First-principles data

formula, symmetry, theory, result, experiment
ZrCo2Ge4O12, P4/nbm, r2SCAN+U, elastic shear modulus 63.2 GPa; elastic modulus (E) 166 GPa; Poisson coefficient 0.31; mass density 5.22 g cm⁻³; bulk modulus −V(∂P/∂V) 149 GPa; universal elastic anisotropy (A_U) 0.03, -
Mo2W, Fmmm, r²SCAN, elastic shear modulus 139 GPa; elastic modulus (E) 359 GPa; Poisson coefficient 0.29; mass density 13.2 g cm⁻³; bulk modulus −V(∂P/∂V) 288 GPa; universal elastic anisotropy (A_U) 0.14, -
Zn8Ir3, C2/m, r²SCAN, elastic shear modulus 61.3 GPa; elastic modulus (E) 163 GPa; Poisson coefficient 0.33; mass density 12.2 g cm⁻³; bulk modulus −V(∂P/∂V) 156 GPa; universal elastic anisotropy (A_U) 2.7, -
TlSe-type thallium indium diselenide, -, r2SCAN+rVV10, elastic shear modulus 16 GPa; elastic modulus (E) 42 GPa, -
TiGeSb, P4/nmm, r²SCAN, elastic shear modulus 85.2 GPa; elastic modulus (E) 202 GPa; Poisson coefficient 0.19; mass density 7.13 g cm⁻³; bulk modulus −V(∂P/∂V) 107 GPa; universal elastic anisotropy (A_U) 0.12, -
BiAg3S3, R3c, r²SCAN, elastic shear modulus 10.0 GPa; elastic modulus (E) 27.3 GPa; Poisson coefficient 0.36; mass density 6.54 g cm⁻³; bulk modulus −V(∂P/∂V) 30.6 GPa; universal elastic anisotropy (A_U) 0.49, -
olivine ZnEr2S4, -, r²SCAN, elastic shear modulus 32.2 GPa; elastic modulus (E) 84.2 GPa; Poisson coefficient 0.31; mass density 5.37 g cm⁻³; bulk modulus −V(∂P/∂V) 73.7 GPa; universal elastic anisotropy (A_U) 0.03, -
AlCuGeSe4, I-4, r2SCAN+rVV10, elastic shear modulus 29 GPa; elastic modulus (E) 73 GPa, -
Zn4Ru2Y3, C2/m, r²SCAN, elastic shear modulus 31.8 GPa; elastic modulus (E) 85.1 GPa; Poisson coefficient 0.34; mass density 6.97 g cm⁻³; bulk modulus −V(∂P/∂V) 85.1 GPa; universal elastic anisotropy (A_U) 1.2, -
Ir2Tm, Fd-3m, r²SCAN, elastic shear modulus 97.0 GPa; elastic modulus (E) 254 GPa; Poisson coefficient 0.31; mass density 17.6 g cm⁻³; bulk modulus −V(∂P/∂V) 224 GPa; universal elastic anisotropy (A_U) 0.24, -
Al3Hf3N, Fd-3m, r²SCAN, elastic shear modulus 100 GPa; elastic modulus (E) 247 GPa; Poisson coefficient 0.23; mass density 9.41 g cm⁻³; bulk modulus −V(∂P/∂V) 153 GPa; universal elastic anisotropy (A_U) 0.01, -
LiNiVO4 (lithium nickel vanadate), Imma, r2SCAN+U, elastic shear modulus 72 GPa; elastic modulus (E) 183 GPa, -
tetragonal tungsten bronze Nb5Ba3O15, -, r²SCAN, elastic shear modulus 99 GPa; elastic modulus (E) 249 GPa, -
BaSnTe2, P21/c, r2SCAN+rVV10, elastic shear modulus 10.8 GPa; elastic modulus (E) 27.2 GPa; Poisson coefficient 0.26; mass density 5.69 g cm⁻³; bulk modulus −V(∂P/∂V) 15.8 GPa; universal elastic anisotropy (A_U) 4.4, -
TlCuFe2Se2S2, I-4m2, r²SCAN, elastic shear modulus 20 GPa; elastic modulus (E) 53 GPa, -
MoCaF5, P2_1/c, r2SCAN+U, elastic shear modulus 22.0 GPa; elastic modulus (E) 56.1 GPa; Poisson coefficient 0.28; mass density 3.56 g cm⁻³; bulk modulus −V(∂P/∂V) 35.2 GPa; universal elastic anisotropy (A_U) 6.1, -
Au2AgPdLa4, R-3m, r²SCAN, elastic shear modulus 15.0 GPa; elastic modulus (E) 41.8 GPa; Poisson coefficient 0.40; mass density 9.12 g cm⁻³; bulk modulus −V(∂P/∂V) 67.6 GPa; universal elastic anisotropy (A_U) 0.25, -
Au2RhZr, P4/nmm, r²SCAN, elastic shear modulus 53.7 GPa; elastic modulus (E) 146 GPa; Poisson coefficient 0.36; mass density 14.1 g cm⁻³; bulk modulus −V(∂P/∂V) 171 GPa; universal elastic anisotropy (A_U) 0.65, -
InZnCu4, F-43m, r²SCAN, elastic shear modulus 31.6 GPa; elastic modulus (E) 87.6 GPa; Poisson coefficient 0.38; mass density 8.80 g cm⁻³; bulk modulus −V(∂P/∂V) 126 GPa; universal elastic anisotropy (A_U) 0.20, -
Mn3TaHf2, P6_3/mmc, r2SCAN+rVV10, elastic shear modulus 74 GPa; elastic modulus (E) 181 GPa, -
GaPdAg2F6, P-1, r²SCAN, elastic shear modulus 20.1 GPa; elastic modulus (E) 54.9 GPa; Poisson coefficient 0.37; mass density 6.36 g cm⁻³; bulk modulus −V(∂P/∂V) 66.1 GPa; universal elastic anisotropy (A_U) 2.0, -
CaPtAuGe2, P4/nmm, r²SCAN, elastic shear modulus 24.9 GPa; elastic modulus (E) 69.3 GPa; Poisson coefficient 0.39; mass density 9.79 g cm⁻³; bulk modulus −V(∂P/∂V) 104 GPa; universal elastic anisotropy (A_U) 0.83, -
In6Ni3Pr, Pmmn, r²SCAN, elastic shear modulus 44.4 GPa; elastic modulus (E) 114 GPa; Poisson coefficient 0.28; mass density 8.39 g cm⁻³; bulk modulus −V(∂P/∂V) 86.4 GPa; universal elastic anisotropy (A_U) 0.22, -
MoGe2 (molybdenum digermanide), P6_222, r²SCAN, elastic shear modulus 117 GPa; elastic modulus (E) 288 GPa; Poisson coefficient 0.23; mass density 8.88 g cm⁻³; bulk modulus −V(∂P/∂V) 176 GPa; universal elastic anisotropy (A_U) 0.05, "MoGe2 (β, MoSi2 type, I4/mmm): density = 8.91 g/cm³ (calculated from X-ray cell)"